First-principles data

Nb5Cu (#123) by PBEsol => frequency of the lowest Γ-point optical mode (negative values denote imaginary frequencies) 82.74 cm⁻¹
AuPSeS (P1) by HSE06+D3(BJ) => directional harmonic mean hole mass ⟨1/mh*⟩⁻¹ 0.611 m₀, mixing energy relative to AuPS2 and AuPSe2 in the Cm structure 4.176 meV/atom
W2SnS4Se2 (#156) by rVV10 => mean atomic volume 21.1 Å³ per atom
Y7Hf (#225) by r2SCAN => mean atomic volume 31.8 Å³ per atom
CsAg5Te3 (P42/mnm), Nd on Ag's site, site 4g at 0.18 0.82 0, in the growth that favours it most by r²SCAN+rVV10 with HSE06 band edges (remark: further charges may be stable) => defect formation energy E^f for a mid-gap Fermi level 1.57 eV
LaPdGa6 (#123) by r2SCAN => TCR at room temperature 0.35 % per K, electrical resistivity at 77 K 4.6 μΩ-cm, 8 nm wire resistivity at room temperature along the best of three axes 37 μΩ-cm, current-weighted MFP at room temperature 8.0 nm, Drude momentum relaxation time at room temperature 9.1 fs, Wiedemann–Franz estimate of κe at room temperature 31 W/m-K
LiCaSb (#62), T = 300 K by r2SCAN => median mean free path of heat carriers 30 nm, median vg of heat-carrying phonons 2.3 km/s, thermal-conductivity-weighted median phonon lifetime 13 ps
Pb2MnNSb (P4/mmm), on the lattice of Pb2CaNSb by r2SCAN => DOS within ~0.2 eV of EF 0.259 states/eV per atom, spin polarisation in the vicinity of the Fermi level -48.44 %, maximum atom-resolved spin moment 4.464 Bohr magnetons
Sr2Ir2Si2B (C2/m) by r2SCAN => 5d orbital population per Ir atom (occupied states) 8.1, DOS-weighted average of E − EF over occupied Ir 5d states -3.85 eV, 3p orbital population per Si atom (occupied states) 3.1, DOS-weighted average of E − EF over occupied Si 3p states -3.29 eV, 2p orbital population per B atom (occupied states) 2.5, DOS-weighted average of E − EF over occupied B 2p states -3.57 eV
SnSbSe4 (#12) by r²SCAN+rVV10 => ρλ along the worst axis 67.2 ×10⁻¹⁶ Ω m²
orthorhombic Cu2ZnSiS4, Tm on Cu's site, in the growth that favours it most by r²SCAN with HSE06 band edges => defect formation energy E^f for a mid-gap Fermi level 3.55 eV
Cd4AsTe2I (#121) by HSE06 => computed bandgap 1.51 eV
CoPtCu (#44) by LDA => total magnetic moment per atom 0.70 μB per atom
Pb2(HF2)(PF6)F2 (#2) by r²SCAN+rVV10 => single-crystal elastic constant C11 94.9 GPa, single-crystal elastic constant C12 15.6 GPa, single-crystal elastic constant C13 35.2 GPa, single-crystal elastic constant C22 90.4 GPa, single-crystal elastic constant C23 26.2 GPa, single-crystal elastic constant C33 66.3 GPa
Na2PdH2F8 (C2/m) by r²SCAN shifted to the HSE06 gap => direct absorption edge (α = 1 μm⁻¹) 4.41 eV, computed absorption onset relative to the band gap 0.07 eV, direct absorption edge (α = 10 μm⁻¹) 5.91 eV, direct optical absorption coefficient α at λ = 589 nm 0.00 per μm, maximum theoretical PV efficiency for a 0.5-micrometer-thick absorber (direct absorption only) 0.0 %
CaYPdAg (#216) by r2SCAN => 400–700 nm absorption cross section per volume of a sphere in water in the small-particle limit 36 μm²/μm³, 700–1350 nm absorption cross section per volume of a sphere in water in the small-particle limit 8.4 μm²/μm³
RbIn2PuI6 (#146) by r²SCAN+U => mean Rb Bader volume 30.8 Å3, mean In Bader volume 34.1 Å3, mean Pu Bader volume 23.4 Å3, mean I Bader volume 55.7 Å3
W (#223) by r2SCAN => density of states at the Fermi level 0.30 per eV per atom
TlMnCrCl6 (#149) by r²SCAN+SOC => orbital moment of Cr for c-axis magnetisation -0.019 Bohr magnetons
Im-3m tungsten(110) with a P63/mcm Hf5Si3(10-10) overlayer by r²SCAN+rVV10 => W_sep 5.56 J m⁻², shortest interatomic distance across the interface 2.46 Å, contact potential difference (CPD) -0.479 eV
Cs2Au2ThSe4 (#12) by r²SCAN+rVV10 => hole effective mass along [010] 0.23 m₀, hole effective mass mh* at 2° from [100] 1.4 m₀, mh* (2° from c*) 43 m₀
Sr3Sc4Zn10 (#187) by PBEsol => total magnetic moment per atom 0.00 μB per atom
MgCu2SiTe3S (#7) by HSE06 => computed bandgap 1.73 eV
Ni(NO3)2·6H2O (#2) by r²SCAN+U+rVV10 => 2p orbital population per N atom (occupied states) 1.8, occupied N 2p band centre relative to the VBM -7.80 eV, 1s orbital population per H atom (occupied states) 0.4, occupied H 1s band centre relative to the VBM -7.26 eV, 3d orbital population per Ni atom (occupied states) 8.2, occupied Ni 3d band centre relative to the VBM -1.95 eV